Simulation summary

Ti2Rh in I4/mmm, -1% uniaxial strain along [001] by mBEEF → density of states within about 0.2 eV of the Fermi energy 0.428 states/eV per atom, Fermi-surface average of v_F 4.247 10⁵ m/s, energy difference ΔE with respect to the unstrained lattice 1.324 meV atom⁻¹, stress along the uniaxial loading direction (positive for tension) -2.174 GPa
TaMoRu3Pt3 in P-6m2 by r²SCAN+D3(BJ) → density of states within about 0.2 eV of the Fermi energy 0.557 states/eV per atom